Simulation summary

ZnTaO<sub>3</sub> [P-31m, no. 162] was studied in HSEsol, where its computed energy band gap equals 2.40 eV. Within r²SCAN+U+rVV10, NiAl<sub>2</sub>O<sub>4</sub> [R-3m, no. 166] is found to have a computed energy band gap of 1.72 eV. As measured, NiAl2O4 (spinel, Fd-3m) has an optical gap of 3.34 eV (ceramic, 298 K, UV-Vis absorption). Cu2CdSiSe4 [Pmn21] was studied in HSE, where its computed energy band gap equals 1.57 eV. Within r²SCAN, ZrOS [P2<sub>1</sub>3, no. 198] is found to have a computed energy band gap of 2.85 eV.